Computed values

With r2SCAN with HSE06 band edges, we obtain for a sulfur self-interstitial in 10H-zinc sulphide a spectral width of the emission at T = 300 K (e⁻ capture, initial q = +1) of 0.39 eV.